According to r2SCAN+rVV10, CaLa₃Bi₄ [#221] has a free-carrier plasma energy without interband screening of 2.64 eV, a ħω of the lowest plasmon of 12.16 eV, a solar absorptance αs (opaque) of 63 %, a T_vis of a 10 nm film of 46 % and a mean interband ε″ (800–2500 nm) of 13. According to hybrid DFT (HSE06), α-BeCl₂ has a computed band-gap energy of 7.63 eV. According to DFT (r2SCAN), BaSr₂Ca [#25] has an average Bader volume per Ba atom of 49.3 Å3, an average Bader volume per Sr atom of 50.1 Å3 and an average Bader volume per Ca atom of 71.8 Å3. At the r2SCAN+rVV10 level, I-42d CuInSe2(110) on P-4m2 AlInP2(100) [zincblende (110)] (remark: not checked against measurements) shows a barrier height for holes going from CuInSe₂ to AlInP₂ of 0.58 eV and a barrier height for electrons going from AlInP₂ to CuInSe₂ of -1.20 eV. According to PET-MAD-S 1.6 (machine-learned potential), Cs₂H₂S [#15] (remark: without LO-TO splitting) has a highest-frequency Γ mode without LO–TO splitting of 4381 cm-1. According to strained cells' stresses (r2SCAN), BaLa₂O₄ [#227] has a longitudinal elastic constant supplied to AMSET of 130 GPa. At the DFT-PBEsol level, BaPdNiAl₅ [#44] shows a volume per atom of 18.7 Å3/atom. At the r2SCAN with HSE06 band edges level, a CaNb electrode on a-HfO₂ (remark: a learned potential made the glass; doubtful) shows a hole injection barrier of 4.63 eV. According to r2SCAN+U+rVV10, V₂I₃Br [#12] has a hole DOS effective mass of 4.8 m0, an effective density of states at the valence band edge at 300 K of 2.7e+20 cm⁻³ and a valence-band separation Ev1 − Ev2 within the VBM spin channel of 0.00 eV. According to DFT (r2SCAN), LiWSbO6 [Pbcn] has a volume per atom of 11.1 Å3/atom. According to SevenNet-0 (machine-learned potential), Hf₂TiRu₃Fe₃Sn₃ [#44] has a volume per atom of 15.6 Å3/atom. According to DFT (r2SCAN), CaNi4P3 [P4/mmm] has a shear modulus of 75 GPa and an E-modulus of 192 GPa.